BaRu4Ge4 in I4/m was studied in DFT (r2SCAN), where its average Bader volume per Ba atom equals 26.1 Å3, its average Bader volume per Ru atom equals 17.8 Å3 and its average Bader volume per Ge atom equals 17.1 Å3. ReRb3H8 in I-42m, tetragonal was studied in DFT (r2SCAN), where its average Bader volume per Rb atom equals 28.1 Å3, its average Bader volume per Re atom equals 16.3 Å3 and its average Bader volume per H atom equals 9.7 Å3. Ga3ZnMg4Ba2 in P-4m2, tetragonal was studied in DFT (r2SCAN), where its average Bader volume per Ba atom equals 29.6 Å3, its average Bader volume per Mg atom equals 9.8 Å3, its average Bader volume per Zn atom equals 32.6 Å3 and its average Bader volume per Ga atom equals 43.6 Å3. RbCu3O2 in P-3m1 was studied in DFT (r2SCAN), where its average Bader volume per Rb atom equals 28.5 Å3, its average Bader volume per Cu atom equals 18.5 Å3 and its average Bader volume per O atom equals 16.4 Å3. Within r²SCAN+rVV10, NaCaSb in P-62m is found to have an average Bader volume per Na atom of 9.7 Å3, an average Bader volume per Ca atom of 17.0 Å3 and an average Bader volume per Sb atom of 58.8 Å3. Within DFT (r2SCAN), Ba2Ag3In4Ga in P-4m2 is found to have an average Bader volume per Ba atom of 28.4 Å3, an average Bader volume per Ag atom of 26.4 Å3, an average Bader volume per In atom of 26.8 Å3 and an average Bader volume per Ga atom of 24.1 Å3. Hf2InN in R3m was studied in DFT (r2SCAN), where its average Bader volume per Hf atom equals 14.9 Å3, its average Bader volume per In atom equals 25.3 Å3 and its average Bader volume per N atom equals 11.8 Å3. Within DFT (r2SCAN), CaLaGa3O7 in P21 is found to have an average Bader volume per Ca atom of 13.1 Å3, an average Bader volume per La atom of 18.6 Å3, an average Bader volume per Ga atom of 8.8 Å3 and an average Bader volume per O atom of 15.5 Å3.